As measured, SnTe (Fm-3m) has a heat capacity of 12 cal/(mol K) (NaCl type, 300 K).
Task: estimate the r2SCAN+rVV10, quasi-harmonic to first order, at constant pressure, with the electrons' part, if any result for rock-salt SnTe (space group Fm-3m).
Answer: heat capacity at constant pressure at 300 K by r2SCAN 52.2 J/(mol K)

Task: estimate the r2SCAN, quasi-harmonic to first order, at constant pressure, with the electrons' part, if any result for As₅CaZr₄ (space group R3̄m).
Answer: heat capacity at constant pressure at 300 K by r2SCAN 242 J/(mol K)

Q: What does r2SCAN+rVV10, quasi-harmonic to first order, at constant pressure, with the electrons' part, if any give for CuAu-I In₀.₅Al₀.₅As?
A: The heat capacity at constant pressure at 300 K by r2SCAN is 46.0 J/(mol K).

Task: estimate the r2SCAN, quasi-harmonic to first order, at constant pressure, with the electrons' part, if any result for EuKMo₂O₈ (space group P1̄).
Answer: heat capacity at constant pressure at 300 K by r2SCAN 234 J/(mol K)

Task: estimate the r2SCAN, quasi-harmonic to first order, at constant pressure, with the electrons' part, if any result for Cs2KCrF6 (space group Fm-3m).
Answer: heat capacity at constant pressure at 300 K by r2SCAN 229 J/(mol K)

Task: estimate the r2SCAN, quasi-harmonic to first order, at constant pressure, with the electrons' part, if any result for Al₃Re₄ (space group P4/nmm).
Answer: heat capacity at constant pressure at 300 K by r2SCAN 158.2 J/(mol K)

Q: What does r2SCAN, quasi-harmonic to first order, at constant pressure, with the electrons' part, if any give for Ta5Mo (space group P4/mmm)?
A: The heat capacity at constant pressure at 300 K by r2SCAN is 150.0 J/(mol K).

Task: estimate the r2SCAN, quasi-harmonic to first order, at constant pressure, with the electrons' part, if any result for CaPdAlSi2 (space group I-4m2).
Answer: heat capacity at constant pressure at 300 K by r2SCAN 115.0 J/(mol K)